r2SCAN run on ZrTi2Co6Ge3 [Immm] finished: volume of the conventional unit cell = 305.9 Å³, number of formula units Z = 2
LDA run on NbWS2Se2 [P3m1] finished: unit-cell volume = 112.5 Å³, number of atoms in the cell = 6, volume per atom = 18.75 Å³
r2SCAN+rVV10 run on Al2SbP [I-42d] finished: cell volume = 390.1 Å³, number of atoms in the cell = 16
r2SCAN run on alpha-CsSnI3 [Pm-3m] finished: volume of the unit cell = 243.3 Å³, number of atoms in the cell = 5
r2SCAN+SOC run on Zr2Ti2IrCu [P4/mmm] finished: volume of the conventional unit cell (Z = 1) = 103.6 Å³
PBE+D3(BJ) run on MgAl2As2 [R-3m] finished: unit cell volume (hexagonal axes) = 319.4 Å³, number of formula units Z = 3, volume per atom = 21.29 Å³
r2SCAN+rVV10 run on RbNa3O2 [R-3m] finished: volume of the conventional unit cell (hexagonal axes) = 612.0 Å³, number of formula units Z = 6, volume per atom = 17.00 Å³
SevenNet-0 (machine-learned potential) run on GeSi7C8 [Cm] finished: unit-cell volume = 342.6 Å³, number of formula units Z = 2
PET-OMat-S (machine-learned potential) run on Sn2Ge6Se6TeS [Imm2] finished: volume of the unit cell (32 atoms) = 797.2 Å³, volume per atom = 24.91 Å³
PBE run on Cu2Te [Cmcm] finished: volume of the conventional unit cell (Z = 4) = 255.4 Å³, volume per atom = 21.28 Å³
r2SCAN run on MgTi4N5 [Immm] finished: unit cell volume = 190.4 Å³, number of formula units Z = 2
r2SCAN run on MgPtNiZn [I-4m2] finished: volume of the conventional unit cell (Z = 2) = 109.4 Å³
r2SCAN run on CoMn2Te4 [C2/m] finished: unit cell volume = 330.3 Å³, number of atoms in the cell = 14, volume per atom = 23.59 Å³
r2SCAN run on ZnAl2S4 [P21] finished: unit-cell volume (14 atoms) = 348.6 Å³
PET-OMat-S (machine-learned potential) run on CrSeO6 [P4mm] finished: cell volume = 121.3 Å³, number of formula units Z = 1
r2SCAN run on MgLaSn [I4/mmm] finished: unit cell volume = 347.8 Å³, number of formula units Z = 4, volume per atom = 28.98 Å³
r2SCAN run on Ta5AlSiC3 [R3m] finished: cell volume V (hexagonal axes) = 402.3 Å³, number of formula units Z = 3, volume per atom = 13.41 Å³
r2SCAN+rVV10 run on Rb2ThBr6 [P21/c] finished: unit cell volume = 670.0 Å³, number of formula units Z = 2
r2SCAN run on ZrCoAs [P-42m] finished: unit cell volume (12 atoms) = 204.4 Å³, volume per atom = 17.03 Å³
r2SCAN run on TiNbFeCo [F-43m] finished: unit cell volume (16 atoms) = 222.9 Å³, volume per atom = 13.93 Å³
PBEsol run on CaNiZn [Imma] finished: unit cell volume = 200.2 Å³, number of formula units Z = 4
PBEsol run on AgF2H [R-3m] finished: unit cell volume (hexagonal axes) = 165.8 Å³, number of atoms in the cell = 12, volume per atom = 13.82 Å³
PET-OMat-S (machine-learned potential) run on Au12Zn3Cu [Im-3m] finished: unit cell volume = 543.5 Å³, number of formula units Z = 2
r2SCAN run on Cu2Zn2SSe3 [Cmmm] finished: cell volume V = 274.1 Å³, number of atoms in the cell = 16
PET-OMAD-S (machine-learned potential) run on WN [P63mc] finished: unit cell volume = 160.3 Å³, number of formula units Z = 8
MACE-MPA-0 (machine-learned potential) run on Al3Ni4 [I4/mmm] finished: unit cell volume (14 atoms) = 170.3 Å³
MACE-MPA-0 (machine-learned potential) run on In3AlTe6 [R3] finished: cell volume V (hexagonal axes) = 942.9 Å³, number of formula units Z = 3, volume per atom = 31.43 Å³
r2SCAN run on Mg(HSeO3)2 [P21/c] finished: unit cell volume = 265.5 Å³, number of atoms in the cell = 22, volume per atom = 12.07 Å³
HSE06 run on Mg5Au3 [Cmmm] finished: cell volume = 296.5 Å³, number of atoms in the cell = 16
PBE+D3(BJ) run on LaY3O4I4 [I4mm] finished: conventional cell volume = 574.3 Å³, number of atoms in the cell = 24
r2SCAN+U run on FeAsO4 [P3121] finished: cell volume V (Z = 3) = 265.1 Å³
PBEsol run on WVGeSi3 [P4mm] finished: conventional cell volume (6 atoms) = 80.06 Å³, volume per atom = 13.34 Å³